Within r2SCAN, Y3InO [I4/mmm, #139] is found to have an Y 4d partial density of states at the Fermi level per eV per Y atom of 0.74, an In 5s partial density of states at the Fermi level per eV per In atom of 0.014, an In 5p partial density of states at the Fermi level per eV per In atom of 0.22 and an O 2p partial density of states at the Fermi level per eV per O atom of 0.049.
Sc2Ni12Si7 [P-3, #147] was studied in r2SCAN, where its Sc 3d partial density of states at the Fermi level per eV per Sc atom equals 0.56, its Ni 3d partial density of states at the Fermi level per eV per Ni atom equals 0.26 and its Si 3p partial density of states at the Fermi level per eV per Si atom equals 0.18.
Mn2Si [P63/mmc] was studied in r2SCAN, where its Mn 3d partial density of states at the Fermi level per eV per Mn atom equals 0.37 and its Si 3p partial density of states at the Fermi level per eV per Si atom equals 0.18.
GdMo4C4 [I4/m, #87] was studied in r2SCAN, where its Gd 5d partial density of states at the Fermi level per eV per Gd atom equals 0.31, its Gd 4f partial density of states at the Fermi level per eV per Gd atom equals 0.071, its Mo 4d partial density of states at the Fermi level per eV per Mo atom equals 0.85 and its C 2p partial density of states at the Fermi level per eV per C atom equals 0.14.